Calculated properties

r2SCAN+rVV10 and r2SCAN gives SrAg2SiSe4 (I222) a mean longitudinal polar phonon of 18 meV. r²SCAN predicts that TaCoGa (P-6m2) has a mean Bader basin volume (Ta) of 14.4 Å³, a mean Bader basin volume (Co) of 13.7 Å³ and a mean Bader basin volume (Ga) of 14.0 Å³. r2SCAN+U predicts that Sr2Co(PO4)2 (P2_1/c) has a distance to the next valence band of its spin of 0.00 eV and a distance to the valence top of the other spin of 0.02 eV. HSE06 predicts that NiRhAuSn (F-43m) has a calculated band gap of 0.0 eV.